DFT results

PBEsol+DMFT gives FeIr2Rh (#25) (remark: not the ground state) a γ of 30.356 mJ/(mol K²).

PBEsol+DMFT gives MoN (#62) (-2.4% uniaxial strain along [001]) a γ of 2.062 mJ/(mol K²).

PBEsol+DMFT predicts that Pd3Si (#221) has a γ of 1.560 mJ/(mol K²).

PBEsol+DMFT gives Mo2GaC MAX phase (#194) a γ of 5.848 mJ/(mol K²).

PBEsol+DMFT gives La2PdNiSb2 (P-6m2) a γ of 6.102 mJ/(mol K²).

PBEsol+DMFT predicts that the (010) surface of Ti6C5O (C2/m) (4.5 Å film) has a γ of 19.34 mJ/(mol K²).

PBEsol+DMFT predicts that ZrCoCu2 (#69) has a γ of 3.852 mJ/(mol K²).

PBEsol+DMFT predicts that TiIr2Ge (#225) (on the lattice of FeIr2Ge) has a γ of 16.384 mJ/(mol K²).

PBEsol+DMFT gives RbCrTeO6 (#149) (at 10 GPa) a γ of 43.893 mJ/(mol K²).

PBEsol+DMFT predicts that Cr3Si (Pm-3n) has a γ of 8.112 mJ/(mol K²).

PBEsol+DMFT predicts that CrCoNi2 (#123) has a γ of 55.84 mJ/(mol K²).

PBEsol+DMFT gives LaRu2B2 (#139) a γ of 5.770 mJ/(mol K²).

PBEsol+DMFT gives Co9B2Ge4 (I-42m) (+4.5% uniaxial strain along [001]) a γ of 65.30 mJ/(mol K²).

PBEsol+DMFT gives Ta4NbMo (#123) a γ of 16.812 mJ/(mol K²).

PBEsol+DMFT predicts that Hf5Mn4Co (P4/mmm) (on the lattice of Hf5Ru4Co) has a γ of 50.60 mJ/(mol K²).

PBEsol+DMFT predicts that CrMn2Ni (#225) (+2.4% biaxial strain in the (001) plane) has a γ of 61.72 mJ/(mol K²).

PBEsol+DMFT gives the (11-20) surface of CrMo3C2N2 (#156) (4.2 Å film) a γ of 21.560 mJ/(mol K²).

PBEsol+DMFT predicts that Ta3Nb2N5 (P-6m2) has a γ of 0.75 mJ/(mol K²).

PBEsol+DMFT predicts that Ru2Ir2Co (#71) has a γ of 18.480 mJ/(mol K²).

PBEsol+DMFT predicts that Ta3Ti5 (#155) has a γ of 33.072 mJ/(mol K²).

PBEsol+DMFT gives the (100) surface of FeCoSn4 (#97) (9.5 Å film) a γ of 39.636 mJ/(mol K²).

PBEsol+DMFT predicts that C15 ZrCo2 (Fd-3m) has a γ of 13.233 mJ/(mol K²).

PBEsol+DMFT predicts that the (001) surface of Hf2TaNbGe2 (#71) (7.3 Å film) has a γ of 8.532 mJ/(mol K²).

PBEsol+DMFT predicts that Nb6PtAl (#200) has a γ of 40.960 mJ/(mol K²).

PBEsol+DMFT predicts that MoIr4Al5 (#123) has a γ of 14.35 mJ/(mol K²).

PBEsol+DMFT gives the (100) surface of YTiGe (#139) (6.0 Å film) a γ of 18.729 mJ/(mol K²).

PBEsol+DMFT predicts that TaRhCoPt (#47) (+1% uniaxial strain along [001], other dimensions held) has a γ of 13.288 mJ/(mol K²).

PBEsol+DMFT predicts that HfCoGa2 (#63) has a γ of 4.588 mJ/(mol K²).

PBEsol+DMFT predicts that a film, in (110) orientation, of MoO2 (about 10 Å thick, with Se for the outermost O) has a γ of 4.311 mJ/(mol K²).

PBEsol+DMFT gives TaMoS2Te2 (#160) a γ of 10.530 mJ/(mol K²).

PBEsol+DMFT predicts that Zr7Cr6 (#166) (on the lattice of Ta7Cr6) has a γ of 37.84 mJ/(mol K²).

PBEsol+DMFT gives a film, in (001) orientation, of Ta2Rh2In (about 8 Å thick (on the ordered crystal's own axes)) a γ of 11.570 mJ/(mol K²).